Formula & Space group & System & Theory & Thermopower S with 1e+18 carriers/cm³ at 600 K [uV/K] & Thermopower S with 1e+19 carriers/cm³ at 600 K [uV/K] & Thermopower S with 1e+20 carriers/cm³ at 600 K [uV/K] \\
\hline
hexagonal Mg$_{3}$BN$_{3}$ & P6$_{3}$/mmc, No. 194 & electrons & r2SCAN + SOC & -456 & -262 & -92 \\